Simulation summary

When LaBiS3 in P21/m (T/K = 300) is calculated with r2SCAN+rVV10, the median mean free path of heat carriers is 19 nm, the median speed of heat-carrying phonons is 1.9 km/s and the median relaxation time of heat-carrying phonons is 9.8 ps.

We ran r2SCAN+U on Mg6ZnCoO8 in P4/mmm (T/K = 300) and found that its median mean free path of heat carriers is 170 nm, its median speed of heat-carrying phonons is 5.2 km/s and its median relaxation time of heat-carrying phonons is 35 ps.

When Ag2MgSiTe4 in I-42m (T/K = 300) is calculated with r2SCAN+rVV10, the median mean free path of heat carriers is 12 nm, the median speed of heat-carrying phonons is 1.5 km/s and the median relaxation time of heat-carrying phonons is 9.0 ps.

When K2Ta4O11 in R-3c (T/K = 300) is calculated with r2SCAN, the median mean free path of heat carriers is 5.2 nm, the median speed of heat-carrying phonons is 2.4 km/s and the median relaxation time of heat-carrying phonons is 2.8 ps.

When Mn4SiO7 in P63 (T/K = 600) is calculated with r2SCAN+U, the median mean free path of heat carriers is 9.4 nm, the median speed of heat-carrying phonons is 3.2 km/s and the median relaxation time of heat-carrying phonons is 2.3 ps.

We ran r2SCAN on BaLa2(Te3O8)(TeO3)2 in C2/c (T/K = 300) and found that its median mean free path of heat carriers is 10 nm, its median speed of heat-carrying phonons is 1.9 km/s and its median relaxation time of heat-carrying phonons is 5.5 ps.

We ran r2SCAN+rVV10 on BeCdSn2As4 in I-4 (at 600 K) and found that its median mean free path of heat carriers is 85 nm, its median speed of heat-carrying phonons is 2.0 km/s and its median relaxation time of heat-carrying phonons is 34 ps.

We ran r2SCAN on CaNbSi2O7 in C2 (T/K = 300) and found that its median mean free path of heat carriers is 14 nm, its median speed of heat-carrying phonons is 3.3 km/s and its median relaxation time of heat-carrying phonons is 3.4 ps.

When ZnGaCrO4 in Imma (at 300 K) is calculated with r2SCAN+U, the median mean free path of heat carriers is 210 nm, the median speed of heat-carrying phonons is 3.8 km/s and the median relaxation time of heat-carrying phonons is 43 ps.

We ran r2SCAN+rVV10 on Ta2Sb2S7 in Imm2 (T/K = 600) and found that its median mean free path of heat carriers is 19 nm, its median speed of heat-carrying phonons is 2.0 km/s and its median relaxation time of heat-carrying phonons is 7.8 ps.

When gamma-lithium orthovanadate (T/K = 300) is calculated with r2SCAN, the median mean free path of heat carriers is 55 nm, the median speed of heat-carrying phonons is 3.4 km/s and the median relaxation time of heat-carrying phonons is 14 ps.

We ran r2SCAN on hcp hafnium (T/K = 600) and found that its median mean free path of heat carriers is 14 nm, its median speed of heat-carrying phonons is 1.7 km/s and its median relaxation time of heat-carrying phonons is 7.5 ps.